DFT results

compound & symmetry & case & method & remark & result & experiment \\
\hline
C14H13Ag2NO5P2 & P-1 & - & HSE06 & - & theoretical VBM–CBM gap 4.1 eV & - \\
MgPtGa2 & Cmcm & - & r2SCAN & - & CIE 1976 lightness 81; CIELAB a* 4; b* 8; CIELAB chroma 9 & - \\
RbMnCl3·2H2O & P-1 & - & r²SCAN+U & has imaginary modes; without LO-TO splitting & top zone-centre optical mode 3636 cm-1 & - \\
CuScSe2 & C2/m & - & r2SCAN & - & E$_{hull}$ 0.0 meV per atom; cohesive energy of the solid 4.54 eV per atom; ρ$_{calc}$ 5.33 g/cm3 & CuScSe2 (trigonal, P-3): density = 5.39 g/cm³ (X-ray) \\
Bi$_2$O$_2$S & Pnnm & ε_[001] = -0.5%, uniaxial & r2SCAN & - & theoretical minimum direct band gap 1.667 eV & - \\
C1b MnCoSb & - & - & r²SCAN + SOC & - & spin contribution to the magnetization 0.72 T & saturation moment per atom = 1.4 μB (C1b) \\
HfCuSi & Pnma & - & r2SCAN & - & number of 5d electrons per hafnium atom in filled states 3.3; occupied Hf 5d band center relative to the Fermi level -2.65 eV; number of 3d electrons per copper atom in filled states 9.6; occupied Cu 3d band center relative to the Fermi level -4.07 eV; number of 3p electrons per silicon atom in filled states 3.3; occupied Si 3p band center relative to the Fermi level -3.71 eV & - \\
HfTa$_4$Nb$_2$ & Ama2 & - & r2SCAN & - & hafnium electric field gradient (V$_{zz}$) -7.36 ×10²¹ V/m²; hafnium electric field gradient (EFG) asymmetry parameter 0.66; Hf quadrupolar coupling constant C$_Q$ (absolute value) 600 MHz; maximum hafnium nuclear quadrupole resonance (NQR) frequency 123 MHz & - \\
La$_3$Ni$_4$P$_4$O$_2$ (1013) surface & I4/mmm & terminated by NiP (out of Ni$_2$P$_2$O), with NiP (out of Ni$_2$P$_2$O), La, NiP (out of Ni$_2$P$_2$O), NiP (out of Ni$_2$P$_2$O), La, Ni$_2$P$_2$ (out of Ni$_2$P$_2$O), Ni$_2$P$_2$ (out of Ni$_2$P$_2$O) and La beneath & r2SCAN & - & workfunction 4.0 eV & - \\
rock-salt MgS & - & - & RPA on RPBE's orbitals, for r²SCAN's lowest face & - & surface formation energy calculated within the random-phase approximation (RPA) 0.57 J m-2 & - \\
ordered Rb$_2$S$_{0.5}$Se$_{0.5}$ & R-3m & - & r2SCAN & doubtful & harmonic average of the effective mass of holes over crystal directions 2.957 mₑ & - \\
Ta4ZnSi & P4/mcc & - & r2SCAN & - & density of states at the Fermi level 0.56 per eV per atom & - \\
TiTaNb$_{14}$ & Cmmm & - & r2SCAN & - & average Bader volume per Ti atom 12.0 Å^3; average Bader volume per Ta atom 19.9 Å^3; average Bader volume per Nb atom 18.2 Å^3 & - \\
SrRh$_2$O$_4$ & Pmmn & - & r2SCAN & - & electron DOS effective mass 2.1 mₑ; CB effective density of states at 300 K 7.4e+19 per cm³; energy difference between the first and second conduction bands 0.00 eV; effective hole mass 5.7 mₑ; valence band DOS mass 11 mₑ; effective DOS N$_v$ (T = 300 K) 8.8e+20 per cm³ & - \\
La$_5$RuBi$_2$ & Pnma & - & r²SCAN+rVV10 & - & number of 6s electrons per bismuth atom in filled states 1.6; occupied Bi 6s band center relative to the Fermi level -10.98 eV; number of 6p electrons per bismuth atom in filled states 3.6; occupied Bi 6p band center relative to the Fermi level -2.56 eV & - \\
YCu$_2$O$_4$ & I4$_1$/a & - & AM05 & doubtful: the run may have ended in a false, metastable or unconverged electronic or spin state & D(E) averaged from about 0.4 eV below to about 0.4 eV above E$_F$ 0.474 states/eV per atom; maximum local spin moment 0.000 μB & - \\